Simulation summary

Crystal, Symmetry, Theory, Static birefringence Δn (IPA), Index of refraction n(λ → ∞) at the independent-particle level
BaTeS3, "P21/m, no. 11", "r2SCAN with independent particles and HSE06's gap, at long wavelengths", 0.357, 2.37